Crystal, Space group, Theory, Elastic constant C11 [GPa], Elastic constant C12 [GPa], Elastic constant C13 [GPa], Elastic constant C33 [GPa], Elastic constant C44 [GPa], Elastic constant C66 [GPa]
Ru₂GeSi, "P4/mmm, no. 123", r2SCAN, 488, 137, 147, 465, 71.5, 67.5